{"compound": "Hg8Zn4Se6Te3S3", "space_group": "Cm", "method": "Stillinger-Weber (force field)", "unit-cell volume [Å³]": 1281, "number of atoms in the cell": 48}
{"compound": "WPt2Ni", "space_group": "I-4m2", "method": "r²SCAN", "unit-cell volume (Z = 2) [Å³]": 113.0}
{"compound": "B2 NiAl", "space_group": "Pm-3m", "method": "r²SCAN", "unit cell volume [Å³]": 23.40, "number of atoms in the cell": 2}
{"compound": "ZrV3", "space_group": "Fm-3m", "method": "r²SCAN", "unit cell volume [Å³]": 246.7, "number of formula units Z": 4}
{"compound": "TiVBr6", "space_group": "P-31m", "method": "r²SCAN+U+rVV10", "volume of the conventional unit cell [Å³]": 227.5, "number of formula units Z": 1}
{"compound": "Sr2TiSnO6", "space_group": "P4/mcc", "method": "SevenNet-l3i5 (machine-learned potential)", "unit cell volume [Å³]": 260.1, "number of formula units Z": 2, "volume per atom [Å³]": 13.00}
{"compound": "ordered Mo0.5W0.5Rh3", "space_group": "P-6m2", "method": "HSE", "unit cell volume (8 atoms) [Å³]": 110.2, "volume per atom [Å³]": 13.78}
{"compound": "PrY15Mo16O48", "space_group": "Cm", "method": "r²SCAN+U", "cell volume [Å³]": 1989, "number of formula units Z": 2, "volume per atom [Å³]": 12.43}
{"compound": "LuTaS4", "space_group": "C2/c", "method": "HSE", "cell volume V (24 atoms) [Å³]": 504.8}
{"compound": "CdHg2Zn3S6", "space_group": "P3m1", "method": "TM", "unit cell volume (12 atoms) [Å³]": 268.0}
{"compound": "NaLiTlPO4", "space_group": "I-4", "method": "r²SCAN", "conventional cell volume (16 atoms) [Å³]": 210.6}
{"compound": "ZnMoO3(TeO3)", "space_group": "R3", "method": "r²SCAN", "cell volume V (hexagonal axes) [Å³]": 391.5, "number of atoms in the cell": 27}
{"compound": "CoPt4Ni3", "space_group": "I4/mmm", "method": "r²SCAN", "volume of the conventional unit cell (16 atoms) [Å³]": 211.8, "volume per atom [Å³]": 13.24}
{"compound": "RaBaPo2", "space_group": "Amm2", "method": "r²SCAN", "unit cell volume [Å³]": 364.9, "number of atoms in the cell": 8}
{"compound": "HgZnO2", "space_group": "R-3m", "method": "r²SCAN+rVV10", "volume of the unit cell (hexagonal axes) [Å³]": 158.9, "number of formula units Z": 3}
{"compound": "U2TaN3", "space_group": "P63/mmc", "method": "r²SCAN", "cell volume (12 atoms) [Å³]": 157.2, "volume per atom [Å³]": 13.10}
{"compound": "Ba2PbZr3O9", "space_group": "P4/mmm", "method": "SevenNet-0 (machine-learned potential)", "unit-cell volume [Å³]": 228.6, "number of atoms in the cell": 15}
{"compound": "BeOsPb", "space_group": "I4mm", "method": "PET-OMat-S (machine-learned potential)", "cell volume V [Å³]": 97.53, "number of atoms in the cell": 6}
{"compound": "ordered Si0.5Ge0.5", "space_group": "Pnnm", "method": "DFT-LDA", "unit cell volume [Å³]": 165.9, "number of atoms in the cell": 8, "volume per atom [Å³]": 20.74}
{"compound": "CdZnGe2As4", "space_group": "I-4", "method": "HSE06+D3", "unit cell volume [Å³]": 368.5, "number of atoms in the cell": 16}
{"compound": "GeSiO4", "space_group": "Cmmm", "method": "PBEsol+U", "unit cell volume [Å³]": 103.5, "number of formula units Z": 2}
{"compound": "ordered W0.25Mo0.75", "space_group": "C2/m", "method": "HSE", "unit cell volume [Å³]": 124.0, "number of atoms in the cell": 8}
{"compound": "Hf2Pb", "space_group": "I4/mcm", "method": "HSE", "cell volume V (Z = 4) [Å³]": 273.3}
{"compound": "spinel Si3N4", "method": "AM05", "unit cell volume (Z = 8) [Å³]": 466.0}
{"compound": "CsScBr3", "space_group": "P63/mmc", "method": "r²SCAN", "unit-cell volume (10 atoms) [Å³]": 332.7, "volume per atom [Å³]": 33.27}
{"compound": "HfIr6Sn", "space_group": "P4/mmm", "method": "GGA-PBEsol", "conventional cell volume (8 atoms) [Å³]": 121.3, "volume per atom [Å³]": 15.16}
{"compound": "Cs2KRbTe6", "space_group": "Cm", "method": "PET-OMAD-S (machine-learned potential)", "volume of the unit cell [Å³]": 806.9, "number of formula units Z": 2}
{"compound": "LaNi2AsN", "space_group": "Cmcm", "method": "HSE", "unit cell volume (20 atoms) [Å³]": 288.5}
{"compound": "BaZnOSe", "space_group": "P63mc", "method": "r²SCAN", "unit cell volume (8 atoms) [Å³]": 184.2}
{"compound": "Ti2Ta3C3Br", "space_group": "P-3m1", "method": "r²SCAN", "cell volume V (Z = 2) [Å³]": 251.5}
{"compound": "C12H10Cl2Cu2N2", "space_group": "P21/c", "method": "r²SCAN+rVV10", "conventional cell volume [Å³]": 576.8, "number of formula units Z": 2}
{"compound": "Al2GeTe", "space_group": "I-42d", "method": "r²SCAN", "volume of the conventional unit cell [Å³]": 426.7, "number of atoms in the cell": 16}